Crystal, Space group, Method, Result
ZrW2Mo5, I4/mmm, PET-OMat-S (machine-learned potential), volume of the unit cell (Z = 2) 263.3 Å³
YZnAsO, R-3m, r2SCAN, unit cell volume (hexagonal axes) 417.4 Å³; number of atoms in the cell 24